Simulation summary

compound & space group & case & functional & remark & result \\
\hline
InNiCu2Sn8 & I4/mmm & - & PBEsol & - & lowest optical phonon at the zone centre (negative if imaginary) 46.96 cm⁻¹ \\
epsilon-molybdenum trioxide & - & +4.5% biaxial strain in (001), no Poisson relaxation & r2SCAN+rVV10 & - & lowest optical phonon at the zone centre (negative if imaginary) 97.86 cm⁻¹ \\
monoclinic SrZrAs₂O₈ & C2/m & - & SevenNet-l3i5 (machine-learned potential) & - & lowest optical phonon at the zone centre (negative if imaginary) -32.72 cm⁻¹ \\
Cd3Zn3S4Te2 & P3m1 & - & PBEsol & - & lowest optical phonon at the zone centre (negative if imaginary) 23.17 cm⁻¹; mean lattice thermal conductivity at 300 K 6.044 W/(m K); lattice thermal conductivity across the c axis at 300 K 6.832 W/(m K); mean lattice thermal conductivity at 300 K with a single isotope of each element 6.231 W/(m K) \\
cubic Nb₂MoRu & Fm3̄m & - & PBEsol & - & lowest optical phonon at the zone centre (negative if imaginary) 192.2 cm⁻¹ \\
tetragonal Mg₂Hf₂Zr & I4/mmm & - & PET-OMat-S (machine-learned potential) & - & lowest optical phonon at the zone centre (negative if imaginary) 68.53 cm⁻¹ \\
tetragonal yttrium fluoroselenide & P4/nmm & - & SevenNet-l3i5 (machine-learned potential) & - & lowest optical phonon at the zone centre (negative if imaginary) -107.3 cm⁻¹ \\
orthorhombic MgScTiCSn & Pmmm & under uniaxial strain of +2.25% in the [010] direction, other dimensions fixed & PBEsol & - & lowest optical phonon at the zone centre (negative if imaginary) 121.3 cm⁻¹ \\
In5P4Sb & I-4m2 & -3% biaxial strain in the (001) plane & LDA & - & lowest optical phonon at the zone centre (negative if imaginary) 31.41 cm⁻¹ \\
trigonal Zr₂O & P3̄m1 & - & PBEsol & - & lowest optical phonon at the zone centre (negative if imaginary) 107.2 cm⁻¹ \\
tetragonal CuMg₂GaS₄ & I4̄ & - & PBEsol & - & lowest optical phonon at the zone centre (negative if imaginary) 88.52 cm⁻¹; mean electronic relative permittivity 5.815; long-wavelength refractive index (mean over directions) 2.412 \\
In3GaAlN5 & R3m & - & r²SCAN & - & lowest optical phonon at the zone centre (negative if imaginary) 57.17 cm⁻¹ \\
WTaNbMo3 & Cmm2 & - & PBEsol & - & lowest optical phonon at the zone centre (negative if imaginary) 62.88 cm⁻¹; electron-phonon coupling constant λ 0.271; electrons' mean free path at 300 K 16.10 nm \\
rhombohedral MgCd₃S₄ & R3m & - & PBEsol & - & lowest optical phonon at the zone centre (negative if imaginary) 33.84 cm⁻¹; mean lattice thermal conductivity at 300 K 9.712 W/(m K); lattice thermal conductivity across the c axis at 300 K 11.00 W/(m K); mean lattice thermal conductivity at 300 K with a single isotope of each element 10.07 W/(m K) \\
tetragonal Co₂IrSi₃ & P4/mmm & lattice fixed to that of Ru₂IrSi₃ & PBEsol & - & lowest optical phonon at the zone centre (negative if imaginary) 27.72 cm⁻¹ \\
trigonal TiHfPtSe₆ & P312 & - & optB88-vdW & - & lowest optical phonon at the zone centre (negative if imaginary) -47.62 cm⁻¹ \\
hexagonal zirconium disulfide & P6₃mc & - & HSE06+D3 & - & lowest optical phonon at the zone centre (negative if imaginary) 16.08 cm⁻¹ \\
hexagonal Cr₂AlB & P6₃/mmc & [112̄0] axis strained uniaxially by -0.8% & r²SCAN & - & lowest optical phonon at the zone centre (negative if imaginary) 118.3 cm⁻¹ \\
trigonal GeSi₆C & P3m1 & - & GFN1-xTB (tight binding) & - & lowest optical phonon at the zone centre (negative if imaginary) 42.01 cm⁻¹ \\
tetragonal VPd₂Cu & P4/mmm & - & rev-vdW-DF2 & - & lowest optical phonon at the zone centre (negative if imaginary) 104.8 cm⁻¹ \\
cubic ZrHfZn₄ & F4̄3m & lattice fixed to that of ZrTiZn₄ & r²SCAN & - & lowest optical phonon at the zone centre (negative if imaginary) 113.5 cm⁻¹ \\
rhombohedral NaBiHf₂O₆ & R3 & [112̄0] axis strained uniaxially by +3% & PBEsol & - & lowest optical phonon at the zone centre (negative if imaginary) 93.56 cm⁻¹; mean electronic relative permittivity 5.087; long-wavelength refractive index (mean over directions) 2.255 \\
Ta3Sb2 & R-3m & on the lattice of Sc3Sb2 & r²SCAN & - & lowest optical phonon at the zone centre (negative if imaginary) -35.80 cm⁻¹ \\
monoclinic indium monoselenide & C2/m & +1.5% (100) biaxial strain & PET-MAD-S 1.6+D3(BJ) (machine-learned potential) & doubtful: it relaxed to a cell whose proportions differ from the given one's by over 8% & lowest optical phonon at the zone centre (negative if imaginary) 59.29 cm⁻¹ \\
cubic NiIn₂ & Fm3̄m & +2% biaxial strain in (001), no Poisson relaxation & r²SCAN & - & lowest optical phonon at the zone centre (negative if imaginary) 124.5 cm⁻¹ \\
tetragonal Lu₂AsO₂ & I4/mmm & - & SevenNet-l3i5 (machine-learned potential) & - & lowest optical phonon at the zone centre (negative if imaginary) 47.94 cm⁻¹ \\
orthorhombic InGaS₂Se & Cmc2₁ & under uniaxial strain of -2.25% in the [010] direction, other dimensions fixed & SevenNet-0+D3(BJ) (machine-learned potential) & - & lowest optical phonon at the zone centre (negative if imaginary) 30.62 cm⁻¹ \\
ScRuCo2C & P4/mmm & +2% biaxial strain in the (001) plane & r²SCAN & - & lowest optical phonon at the zone centre (negative if imaginary) 149.2 cm⁻¹ \\
orthorhombic Ir₄Ni & Immm & - & MACE-MPA-0 (machine-learned potential) & - & lowest optical phonon at the zone centre (negative if imaginary) 96.30 cm⁻¹ \\
trigonal CdHgSSe & P3m1 & -1.6% (0001) biaxial strain & r²SCAN & - & lowest optical phonon at the zone centre (negative if imaginary) 25.21 cm⁻¹ \\
PdCo8 & I4/mmm & +3% biaxial strain in the (001) plane & r²SCAN & - & lowest optical phonon at the zone centre (negative if imaginary) 131.4 cm⁻¹ \\
tetragonal TiPd₇ & I4/mmm & -1.2% (100) biaxial strain & EAM (force field) & - & lowest optical phonon at the zone centre (negative if imaginary) 86.01 cm⁻¹ \\